Simulation summary

- thallium vanadium chloride Tl3V2Cl7 [Cmmm]: r²SCAN+U+rVV10 effective electron mass in the a direction 0.46 m₀, effective mass of electrons along the crystallographic c axis 0.59 m₀, electron effective mass m_e* along the b direction 1.7 m₀
- MnAgHF6 [P1]: r²SCAN+U electron effective mass m_e* at 22° to [1−10] 0.44 m₀, electron effective mass m_e* at 22° to [011] 1.8 m₀, electron effective mass m_e* at 10° to [11−1] 20 m₀
- potassium sulfide K2S2 [P-62m]: r²SCAN+rVV10 m_e* (∥ ab) 1.8 m₀, effective mass of electrons along the crystallographic c axis 0.21 m₀
- 1:2 ordered perovskite Nb2CoBa3O9: r²SCAN+U m_e* (∥ ab) 0.84 m₀, effective mass of electrons along the crystallographic c axis 0.98 m₀
- Ag2PtF8 [C2/m]: DFT-r2SCAN m_e* at 16° from c 3.0 m₀, electron eff. mass (16° off the (100) normal) 7.2 m₀, electron effective mass m_e* along the b direction 13 m₀
- Zr2ON2 [Cc]: DFT-r2SCAN electron effective mass m_e* along the b direction 1.1 m₀, electron effective mass m_e* at 10° to [10−1] 1.4 m₀, electron effective mass m_e* at 21° to [101] 3.1 m₀
- rubidium gadolinium selenide RbGdSe2 [P63/mmc]: r²SCAN+rVV10 m_e* (∥ ab) 0.63 m₀, effective mass of electrons along the crystallographic c axis 0.77 m₀